First-principles data

r2SCAN+SOC run on Mo2GaC (#160) finished: conventional cell volume (hexagonal axes, Z = 3) = 157.7 Å³
MACE-MPA-0 (machine-learned potential) run on Pb2HfTiO6 (R3m) finished: conventional cell volume (hexagonal axes) = 411.9 Å³, number of formula units Z = 3, volume per atom = 13.73 Å³